{"formula": "Sc2CoPd", "sg": "No. 123", "xc": "r²SCAN", "formation energy relative to the convex hull [meV per atom]": 31, "atomization energy per atom [eV atom⁻¹]": 4.83, "DOS at EF [per eV per atom]": 0.48, "γ_band [mJ/(mol K²)]": 4.48, "calculated density [g/cm3]": 6.27}
{"formula": "V2Cr4Ga3C3", "sg": "No. 15", "xc": "r²SCAN", "formation energy relative to the convex hull [meV per atom]": 23, "atomization energy per atom [eV atom⁻¹]": 4.81, "DOS at EF [per eV per atom]": 0.51, "γ_band [mJ/(mol K²)]": 14.4, "calculated density [g/cm3]": 6.69}